Computed values

TaNbRu₄Co₂ (P4/mmm, no. 123), neutral antisite niobium on the tantalum sublattice (Nb_Ta), 32-atom host supercell by PBEsol -> electronic density of states near the Fermi level (within about 0.4 eV) 1.060 states/eV per atom
La₁₄AlSn (P4/mmm, no. 123), neutral interstitial helium atom (Heᵢ), 32-atom host supercell by r2SCAN -> electronic density of states near the Fermi level (within about 0.4 eV) 1.235 states/eV per atom